{"formula": "MgZn₂O₃", "sg": "P3m1", "xc": "PET-OMAD-S+D3(BJ) (machine-learned potential)", "cell volume (Z = 1) [Å³]": 69.69, "volume per atom [Å³]": 11.62}
{"formula": "Cs₂In₇Sb", "sg": "P4̄m2", "xc": "r2SCAN+rVV10", "cell volume (10 atoms) [Å³]": 322.8}
{"formula": "tantalum monoarsenide", "sg": "Pnma", "xc": "PET-OMat-S (machine-learned potential)", "unit cell volume (8 atoms) [Å³]": 143.6}
{"formula": "Zn2PtTe2I4", "sg": "P-3m1", "xc": "vdW-DF3-opt2", "cell volume V (9 atoms) [Å³]": 271.0}
{"formula": "SnGe₂Te₃", "sg": "P3m1", "xc": "rev-vdW-DF2", "cell volume (6 atoms) [Å³]": 174.8}
{"formula": "Ni₃Fe₂Cu₃", "sg": "Cmmm", "xc": "EAM (force field)", "unit cell volume (16 atoms) [Å³]": 184.5, "volume per atom [Å³]": 11.53}
{"formula": "Ba₂SrTaO₆", "sg": "P2₁/c", "xc": "DFT (r2SCAN)", "unit cell volume [Å³]": 328.6, "number of atoms in the cell": 20}
{"formula": "LaNbSi", "sg": "P4/nmm", "xc": "DFT (r2SCAN)", "unit cell volume [Å³]": 140.5, "number of formula units Z": 2}
{"formula": "ordered Cd₀.₅Hg₀.₅Se", "sg": "P3m1", "xc": "PBE+D3", "volume of the unit cell [Å³]": 117.1, "number of atoms in the cell": 4}
{"formula": "CaMo₄Au₂", "sg": "R3m", "xc": "DFT (r2SCAN)", "volume of the unit cell (hexagonal axes, Z = 6) [Å³]": 785.8, "volume per atom [Å³]": 18.71}
{"formula": "A15 trimolybdenum silicide", "sg": "Pm3̄n", "xc": "PW91", "conventional cell volume [Å³]": 119.3, "number of atoms in the cell": 8}
{"formula": "Cr₄Mg", "sg": "P1̄", "xc": "hybrid DFT (HSE06)", "unit-cell volume (5 atoms) [Å³]": 62.64}
{"formula": "W3Mo", "sg": "P21/m", "xc": "EAM (force field)", "conventional cell volume [Å³]": 127.0, "number of atoms in the cell": 8}
{"formula": "TlV₃O₈", "sg": "P2₁/m", "xc": "DFT (r2SCAN)", "cell volume V [Å³]": 327.6, "number of formula units Z": 2, "volume per atom [Å³]": 13.65}
{"formula": "BaZnGa₂Ge", "sg": "C2", "xc": "PET-OMat-S (machine-learned potential)", "cell volume [Å³]": 693.5, "number of formula units Z": 6}
{"formula": "Zr₂Ti₂Cr₃N₇", "sg": "R3m", "xc": "PET-OMat-S (machine-learned potential)", "unit cell volume (hexagonal axes) [Å³]": 418.8, "number of atoms in the cell": 42}
{"formula": "Li₂TlAsCl₆", "sg": "R3̄", "xc": "MACE-MPA-0 (machine-learned potential)", "volume of the unit cell (hexagonal axes) [Å³]": 841.4, "number of atoms in the cell": 30}
{"formula": "tungsten triselenide", "sg": "P6/mmm", "xc": "DFT-PBE", "cell volume V [Å³]": 394.5, "number of formula units Z": 3}
{"formula": "Ba₃La₈AgF₃₂", "sg": "P1", "xc": "PBE0", "cell volume (Z = 1) [Å³]": 650.3}
{"formula": "LaGeNbO6", "sg": "P-31c", "xc": "DFT-PBEsol", "unit cell volume [Å³]": 235.9, "number of atoms in the cell": 18}
{"formula": "CaIrIn₂", "sg": "Cmcm", "xc": "PET-MAD-S 1.6 (machine-learned potential)", "unit cell volume [Å³]": 357.9, "number of atoms in the cell": 16}
{"formula": "Na₂EuGeS₄", "sg": "I4̄2m", "xc": "DFT (r2SCAN)", "volume of the unit cell (16 atoms) [Å³]": 379.4}
{"formula": "Pb₂Zn₃S₂Se₃", "sg": "R3m", "xc": "hybrid DFT (HSE06)", "unit-cell volume (hexagonal axes) [Å³]": 811.8, "number of atoms in the cell": 30}
{"formula": "CaPb2O2Br2", "sg": "Pnma", "xc": "optB86b-vdW", "unit cell volume (28 atoms) [Å³]": 695.8}